Computed values

At the DFT-r2SCAN level, TlLa3O6 [Cmc2_1] shows a field gradient Vzz (Tl) of -23.6 ×10²¹ V/m² and a field gradient's asymmetry (Tl) of 0.57.
According to DFT-r2SCAN, PdCu6Zn2 [C2/m] has a shear modulus of 48.4 GPa, a Young's modulus of 131 GPa, a Poisson ratio of 0.36, a density of 9.30 g/cm³, a hydrostatic bulk modulus of 154 GPa and a universal anisotropy index of 2.1.
According to DFT-r2SCAN, La3Ir2Pd2Ge4 [Immm] has a states at the Fermi level per eV per atom of its element (La 5d) of 0.87, a states at the Fermi level per eV per atom of its element (La 4f) of 0.092, a states at the Fermi level per eV per atom of its element (Ir 5d) of 0.31, a states at the Fermi level per eV per atom of its element (Pd 4d) of 0.21, a states at the Fermi level per eV per atom of its element (Ge 4s) of 0.017 and a states at the Fermi level per eV per atom of its element (Ge 4p) of 0.43.
According to r2SCAN+rVV10, C2H8CdCl3N [P2_1/c] has an elastic constant (C11) of 18.1 GPa, an elastic constant (C12) of 12.7 GPa, an elastic constant (C13) of 14.2 GPa, an elastic constant (C22) of 22.1 GPa, an elastic constant (C23) of 12.6 GPa and an elastic constant (C33) of 46.5 GPa.
According to DFT-r2SCAN, a (100)-oriented Cs2RbAg surface [P2_1/m] has a surface energy of 0.07 J/m².
According to DFT-r2SCAN, V3Se4 [P6_3/m] has a density of 5.19 g/cm³.
According to DFT-r2SCAN, palladium(IV) fluoride [Fdd2] (T = 300 K) has a lattice thermal conductivity within one 100 nm grain (a) of 3.0 W/(m K), a lattice thermal conductivity within one 100 nm grain (b) of 3.8 W/(m K) and a lattice thermal conductivity within one 100 nm grain (c) of 1.9 W/(m K).
At the r2SCAN + spin-orbit coupling level, C17H9F4N [P-1] shows a valence spin splitting of 0.00 meV, a valence spin splitting coefficient α of 0.00 eV Å, a conduction spin splitting of 0.00 meV and a conduction spin splitting coefficient α of 0.00 eV Å.
At the r2SCAN+rVV10 level, amorphous silicon aluminum oxynitride (Al/(Si+Al) = 0.22, N/(N+O) = 0.6) (remark: a learned potential made the glass) shows a harmonic heat capacity (100 K) of 0.193 J/(g K), a harmonic heat capacity (150 K) of 0.349 J/(g K), a harmonic heat capacity (200 K) of 0.490 J/(g K), a harmonic heat capacity (250 K) of 0.612 J/(g K), a harmonic heat capacity (300 K) of 0.715 J/(g K) and a harmonic heat capacity (400 K) of 0.868 J/(g K).
At the DFT-HSE06 level, Rb2WO2F4 [Ama2] shows a calculated band gap of 5.81 eV.
According to DFT-HSE06, PbHgTe2 [C2/m] (remark: doubtful: it includes the strain energy of another functional's geometry) has an energy of formation of -0.24 eV per atom.
According to DFT-r2SCAN, LaRhTe [P6_3/mmc] has a field gradient Vzz (Te) of -14.4 ×10²¹ V/m² and a field gradient's asymmetry (Te) of 0.00.